{"compound": "Sr3WO6", "space_group": "R-3", "system": "Nd on Sr's site", "method": "r²SCAN with HSE06 band edges", "remark": "further charges may be stable; 4f levels left out", "(+/0) defect level above the top of the valence band [eV]": 3.75, "(+/0) defect level below the bottom of the conduction band [eV]": 0.99}
{"compound": "Rb3Ac2BiS6", "space_group": "C2/m", "system": "Pb on Bi's site", "method": "r²SCAN+rVV10 with HSE06 band edges", "(0/-) defect level above the top of the valence band [eV]": 0.94, "(0/-) defect level below the bottom of the conduction band [eV]": 2.82}
{"compound": "lapieite (CuNiSbS₃)", "system": "sulfur-site nitrogen, Wyckoff position 4a (0.21, 0.13, 0.91)", "method": "HSE06", "(0/-) defect level above the top of the valence band [eV]": 0.02, "(0/-) defect level below the bottom of the conduction band [eV]": 1.40}
{"compound": "lead tellurite", "space_group": "P4₁", "system": "lead-site thallium", "method": "r²SCAN with HSE06 band edges", "(+/-) defect level above the top of the valence band [eV]": 1.33, "(+/-) defect level below the bottom of the conduction band [eV]": 2.49}